Crystal & Symmetry & Case & Functional & Remark & (S²σ/τ)_max at room temperature [×10¹⁰ W/(m K² s)] & (S²σ/τ)_max at T = 600 K [×10¹⁰ W/(m K² s)] & (S²σ/τ)_max at T = 900 K [×10¹⁰ W/(m K² s)] \\
\hline
LiTcO4·3H2O & P63mc & electrons & r2SCAN with spin–orbit coupling & The electrons are so heavy that they may hop rather than move in bands, which the calculation assumes & 9.8 & 8.4 & 6.7 \\